[revPBE] BiP3Se2Te4 [Imm2]: conventional cell volume = 550.5 Å³, number of formula units Z = 2, volume per atom = 27.52 Å³
[r2SCAN+D3(BJ)] Sr4CaHg [P4/mmm]: conventional cell volume = 266.0 Å³, number of formula units Z = 1
[r2SCAN+rVV10] CsAcMgTe3 [P21/m]: conventional cell volume = 522.8 Å³, number of formula units Z = 2, volume per atom = 43.57 Å³
[SG4] W3SiGe5 [C2]: volume of the unit cell = 263.4 Å³, number of formula units Z = 2